tetragonal AuAg3 (I4/mmm, #139) / r²SCAN / ⟨ε_2^inter⟩ (800–2500 nm) 18
Ti4MoCo5 (P4/mmm) / r²SCAN / ⟨ε_2^inter⟩ (800–2500 nm) 25
tetragonal Ga4Co5Mn (P4/mmm, #123) / r²SCAN / ⟨ε_2^inter⟩ (800–2500 nm) 25
hexagonal Al3RhHf2 (P6_3/mmc, #194) / r²SCAN / ⟨ε_2^inter⟩ (800–2500 nm) 32
tetragonal WLa2C2 (P4_2/mnm, #136) / r²SCAN / ⟨ε_2^inter⟩ (800–2500 nm) 30
tetragonal InCuTiMg (P4mm, #99) / r²SCAN / ⟨ε_2^inter⟩ (800–2500 nm) 31
hexagonal NiCo3 (P6_3/mmc, #194) / r²SCAN / ⟨ε_2^inter⟩ (800–2500 nm) 34
tetragonal Ru5Sc4Y (P4/mmm, #123) / r²SCAN / ⟨ε_2^inter⟩ (800–2500 nm) 9.9
Cu5Au6Zn (P2/m) / r²SCAN / ⟨ε_2^inter⟩ (800–2500 nm) 7.3
monoclinic La6SbSe5 (C2/m, #12) / r2SCAN+rVV10 / ⟨ε_2^inter⟩ (800–2500 nm) 4.6
tetragonal SnAu7Sr2 (P-4m2, #115) / r²SCAN / ⟨ε_2^inter⟩ (800–2500 nm) 43
ZrTaGa2 (Pnma) / r²SCAN / ⟨ε_2^inter⟩ (800–2500 nm) 33